r2SCAN+rVV10 run on Pt2RbS3 (P-3m1) finished: E(VB) − E(VB−1) = 0.03 eV
r2SCAN+rVV10 run on Cd3SnBr8 (R-3m) finished: E(VB) − E(VB−1) = 1.23 eV